Q: What does r2SCAN with HSE06 band edges give for a silicon atom occupying a gallium lattice site (Si_{Ga}) in GaSr2GeN (#11) (in the growth that favours it most)?
A: The defect formation energy ΔHD,q (q = +1, EF = EV) is 1.17 eV and the defect formation energy ΔHD,q (q = 0, EF = EV) is 1.65 eV.

Task: estimate the PBEsol result for N substituting for C (site 1 of 2) in Mo2C (P-31m) (1 in 9).
Answer: energy of substitution -0.81 eV

Q: What does r2SCAN give for Sr2CaMg6 (P6/mmm)?
A: The absorption cross section per particle volume (C_abs/V) for a small sphere immersed in water, 400 to 700 nm is 32 μm²/μm³ and the absorption cross section per particle volume (C_abs/V) for a small sphere immersed in water, 700 to 1350 nm is 3.6 μm²/μm³.

Q: What does r2SCAN + SOC give for C6H8N4 (Pna21)?
A: The spin-orbit-induced spin splitting in the valence band is 0.00 meV and the spin splitting ΔCB is 0.00 meV.

Task: estimate the r2SCAN+DMFT at 600 K with a fixed double counting result for Fe7Ga3 (C2/m).
Answer: proportion of states on the magnetic ions at the poorer edge of the DMFT band gap, defined as 0 if the gap is absent or set by a broad band 0.00 % and average long-lived magnetic moment of the Fe atoms from DMFT 1.71 μB

Q: What does r2SCAN give for CuPd3Ca2Si4 (#115)?
A: The optical dielectric constant (real part, 633 nm) is -12 and the imaginary part of the dielectric function at 633 nm is 12.

Q: What does r2SCAN give for Mn5As4 (Cmc21)?
A: The compression modulus is 70 GPa.

Task: estimate the r2SCAN+rVV10 result for C16H16N6O8 (#5).
Answer: formation enthalpy -0.25 eV per atom

Task: estimate the r2SCAN result for half-Heusler BiIrHf.
Answer: DOS at the Fermi level 0.005 per eV per atom

Task: estimate the r2SCAN+rVV10 result for a (130) slab of Cd5TeSe4 (#82).
Answer: surface energy σ 0.56 J/m2

Task: estimate the r2SCAN+U result for V2NiBiO8 (#164).
Answer: Curie temperature TC 109 K, molecular-field ordering temperature 338 K, Weiss temperature 338 K, spin-wave bandwidth 114 meV, magnon stiffness constant D 88 meV Å² and exchange stiffness 0.64 pJ/m

Task: estimate the HSE06 result for an indium vacancy (V_{In}) in zinc-blende indium(III) phosphide (remark: v_In can rearrange into a lower defect).
Answer: total magnetic moment in charge state -2 1 μB and total magnetic moment in charge state -3 0 μB

Q: What does LDA give for SnGe5 (#44)?
A: The lowest Γ-point phonon frequency excluding acoustic modes (imaginary reported as negative) is 65.56 cm-1.

Task: estimate the r2SCAN result for GaZn2Pt5 (#55).
Answer: distance between the nearest platinum and gallium atoms 2.56 Å and distance between the nearest platinum and zinc atoms 2.65 Å

Task: estimate the r2SCAN result for IrRb3F7 (#8).
Answer: E_above_hull 51 meV atom⁻¹, cohesive energy 3.87 eV per atom, mass density 4.66 g/cm³, formation energy with SOC -2.481 eV per atom and cohesive energy with SOC 3.82 eV per atom

Q: What does r2SCAN give for BaSr2Cu2 (P4/mbm)?
A: The mean Bader atomic volume of barium is 41.5 Å³, the mean Bader atomic volume of strontium is 25.4 Å³ and the mean Bader atomic volume of copper is 36.5 Å³.

Q: What does r2SCAN+rVV10 give for BaMgSnS4 (Fdd2)?
A: The calculated minimum direct band gap with spin-orbit coupling is 3.04 eV.

Task: estimate the PBEsol result for gadolinium orthoniobate (#15) (+1% biaxial strain in the (001) plane).
Answer: largest atomic spin magnetic moment 6.878 μB, ΔE vs. the undeformed cell 1.446 meV atom⁻¹ and mean biaxial stress (tension positive) 1.810 GPa

Q: What does r2SCAN+rVV10 give for the 2D heterostructure PtTe2/WSSe?
A: The Eb is 15.7 meV/Å^2, the interlayer distance is 3.69 Å and the interface dipole Δ is 0.0359 eV.

Task: estimate the r2SCAN result for Pt4RhCa2Ge3 (#115).
Answer: spectral reflectance R(λ) at 450 nm 45 %, spectral reflectance R(λ) at 550 nm 54 %, spectral reflectance R(λ) at 633 nm 61 % and spectral reflectance R(λ) at 650 nm 61 %

Task: estimate the r2SCAN+rVV10 result for C20H12N4NiS8 (#2).
Answer: electron occupation of the 3d subshell per nickel atom 8.6, nickel 3d band centre (filled states only, Fermi level at zero) -2.62 eV, electron occupation of the 2p subshell per carbon atom 2.6, carbon 2p band centre (filled states only, Fermi level at zero) -5.83 eV, electron occupation of the 2p subshell per nitrogen atom 3.4 and nitrogen 2p band centre (filled states only, Fermi level at zero) -4.49 eV

Q: What does r2SCAN give for Au2Cu3Si (#8)?
A: The ħω_p (intraband, unscreened) is 6.57 eV, the smallest principal Drude plasma energy ħω_p is 5.93 eV, the lowest plasmon energy is 12.71 eV, the −ε′/ε″ (633 nm) is 0.77, the solar absorptance at zero transmittance is 30 % and the daylight transmittance of a 10 nm film is 28 %.

Task: estimate the r2SCAN result for CuMn4Hf5 (#123).
Answer: mean atomic volume 16.8 Å^3/atom

Q: What does r2SCAN give for a dilute In dopant in Sc5Si3 (#193) (remark: it replaces Si)?
A: The ΔH_sol at saturation is 0.42 eV and the solute-induced volume change is 10.7 Å³ per solute atom.